DFT results

At the HSE06 level, the magnesium-aluminum pair (Mg_Hf–Al_Hf) in o-HfO₂ (No. 29) (remark: shallow levels aren't counted) shows a lower limit of the stable charge-state range of -3 e.

At the HSE06 level, the nitrogen-magnesium pair (N_O–Mg_Si) in α-quartz SiO₂ (No. 154) (remark: Mg_Si–N_O(-3) may not be converged; Mg_Si–N_O can rearrange into a lower defect; shallow levels aren't counted) shows a lower limit of the stable charge-state range of -3 e.